Simulation summary

formula, symmetry, method, mean static permittivity, mean polar phonon [meV], mean phonon [meV]
Ge4Te3Se, R3m, DFT (r2SCAN), 90.7, 19, 14